Simulation summary

According to r2SCAN meta-GGA, Ba6IrCu in R-3 has a Ba 5d projected DOS at the Fermi level (states/eV per Ba atom) of 0.75, an Ir 5d projected DOS at the Fermi level (states/eV per Ir atom) of 0.12 and a Cu 3d projected DOS at the Fermi level (states/eV per Cu atom) of 0.027.

At the HSE06 hybrid DFT level, tetragonal FeGa<sub>5</sub>La in No. 123 (on the lattice of UFeGa5) shows a density of states N(E) averaged over approximately E<sub>F</sub> ± 0.2 eV of 0.324 states/eV per atom.